Computed values

MnAlBSnO6 (R3) was studied in HSE06 (remark: another spin order may be lower), where its net moment per formula unit equals 5.0 μB.